First-principles data

Formula	Space group	Theory	Remark	Result
Li2ZrSn3S6	C2/m	r2SCAN meta-GGA	-	computed minimum direct band gap 1.17 eV; bandgap calculated with spin–orbit coupling (SOC) 0.88 eV
KSc3Te5	C2/m	r2SCAN+rVV10	-	centroid of the occupied Te 5p PDOS (E_VBM = 0) -2.34 eV
Sn4PoSe3	Pm	r2SCAN+rVV10	-	EFG tensor eigenvalue V_zz for Po 24.6 ×10²¹ V/m²; asymmetry parameter η of the Po EFG tensor 0.73
amorphous Sb16Te57S27	-	r2SCAN+rVV10	a learned potential made the glass	volumetric mass density 5.098 g/cc; elastic modulus 19.818 GPa; average coordination number 2.287; average bond distance 2.667 Å; formation energy per atom (E_form) 0.010 eV atom⁻¹